Simulation summary

We ran r2SCAN+rVV10 on orthorhombic Zn₂AlSbTe₂ (space group Imm2) and found that its unit cell volume (Z = 2) is 342.0 Å³ and its volume per atom is 28.50 Å³. When orthorhombic Ga₂Al₄SbPAs₄ (space group C222) is calculated with DFT-PBE, the unit cell volume is 579.5 Å³ and the number of atoms in the cell is 24.